First-principles data

r²SCAN run on CeRu2P2 (I4/mmm, #139), 99Ru Mössbauer resonance finished: Ru isomer shift δ (vs. Ru metal) = -0.44 mm/s, e²qQ for Ru = 0.00 mm/s, main component V_zz of the EFG tensor at Ru = 0.055 ×10²¹ V/m², electric field gradient asymmetry η at the ruthenium nucleus = 0.00
r²SCAN run on Ru2FeGa (Fm-3m), 99Ru Mössbauer spectrum finished: Ru isomer shift δ (vs. Ru metal) = -0.39 mm/s, e²qQ for Ru = 0.05 mm/s, main component V_zz of the EFG tensor at Ru = 0.68 ×10²¹ V/m², electric field gradient asymmetry η at the ruthenium nucleus = 0.00
r²SCAN run on ZrRuC (P-62m, #189), 99Ru Mössbauer resonance finished: Ru isomer shift δ (vs. Ru metal) = -0.33 mm/s, e²qQ for Ru = 0.12 mm/s, main component V_zz of the EFG tensor at Ru = 1.58 ×10²¹ V/m², electric field gradient asymmetry η at the ruthenium nucleus = 0.57
r²SCAN run on V2WRu (P4/mmm, #123), 99Ru Mössbauer resonance finished: Ru isomer shift δ (vs. Ru metal) = 0.06 mm/s, e²qQ for Ru = -0.34 mm/s, main component V_zz of the EFG tensor at Ru = -4.43 ×10²¹ V/m², electric field gradient asymmetry η at the ruthenium nucleus = 0.00
r²SCAN run on SrRuSn3 (I4mm, #107), 99Ru Mössbauer resonance finished: Ru isomer shift δ (vs. Ru metal) = -0.47 mm/s, e²qQ for Ru = 0.24 mm/s, main component V_zz of the EFG tensor at Ru = 3.04 ×10²¹ V/m², electric field gradient asymmetry η at the ruthenium nucleus = 0.00
r²SCAN run on ZrRu3B2 (P6/mmm), 99Ru Mössbauer spectrum finished: Ru isomer shift δ (vs. Ru metal) = -0.15 mm/s
r²SCAN run on Ni3RuB2 (C2/m, #12), 99Ru Mössbauer resonance finished: Ru isomer shift δ (vs. Ru metal) = -0.33 mm/s, e²qQ for Ru = -0.16 mm/s, main component V_zz of the EFG tensor at Ru = -2.05 ×10²¹ V/m², electric field gradient asymmetry η at the ruthenium nucleus = 0.73
r²SCAN run on YRuGe2 (P21/m, #11), 99Ru Mössbauer resonance finished: Ru isomer shift δ (vs. Ru metal) = -0.36 mm/s, e²qQ for Ru = -0.33 mm/s, main component V_zz of the EFG tensor at Ru = -4.24 ×10²¹ V/m², electric field gradient asymmetry η at the ruthenium nucleus = 0.31